DFT results

crystal & space group & case & theory & remark & result \\
\hline
WO3 & P21/c & interstitial Ru & r²SCAN with HSE06 band edges & further charges may be stable & donor level (+/0) below E$_c$ 0.02 eV \\
chalcopyrite N$_2$SnZn & - & interstitial Sn & r²SCAN with HSE06 band edges & further charges may be stable & donor level (+/0) below E$_c$ 0.01 eV \\
triclinic Bi$_3$O$_7$Sb & P$\bar{1}$, no. 2 & Si at the Sb position, 1b position, fractional coordinates 0, 0, 0.5 & hybrid DFT (HSE06) & - & transition level (+/-) below E$_c$ 2.80 eV \\
Ca2Ti3O8 & C2/m & interstitial O & r²SCAN with HSE06 band edges & further charges may be stable & triple donor level (3+/2+) below E$_c$ 3.69 eV; transition level (2+/0) above E$_v$ 1.23 eV; transition level (2+/0) below E$_c$ 3.19 eV; transition level (0/2-) above E$_v$ 2.38 eV; transition level (0/2-) below E$_c$ 2.04 eV \\
monoclinic Al$_4$O$_{15}$Sc$_2$Sr$_6$ & C2, no. 5 & Fe at the Sc position & r²SCAN with HSE06 band edges & - & double donor level (2+/+) below E$_c$ 5.28 eV; donor level (+/0) above E$_v$ 1.12 eV; donor level (+/0) below E$_c$ 4.66 eV; acceptor level (0/-) above E$_v$ 3.59 eV; acceptor level (0/-) below E$_c$ 2.19 eV \\
4H-AlN & - & interstitial N & r²SCAN with HSE06 band edges & further charges may be stable & triple donor level (3+/2+) below E$_c$ 5.14 eV; double donor level (2+/+) above E$_v$ 0.66 eV; double donor level (2+/+) below E$_c$ 4.64 eV; donor level (+/0) above E$_v$ 2.31 eV; donor level (+/0) below E$_c$ 3.00 eV \\